First-principles data

Crystal & Space group & Method & Result \\
\hline
SrMnFe4O8 & P-31m, trigonal & r2SCAN+U & unit cell volume (Z = 1) 178.8 Å³ \\
NaSr3Cl7 & Cmcm, orthorhombic & r2SCAN+rVV10 & unit cell volume (44 atoms) 1265 Å³ \\
PdZnAs & F-43m, cubic & MACE-MPA-0 (machine-learned potential) & unit cell volume (12 atoms) 213.7 Å³ \\
PbLaBiO6 & P312 & r2SCAN+rVV10 & unit cell volume (9 atoms) 139.2 Å³ \\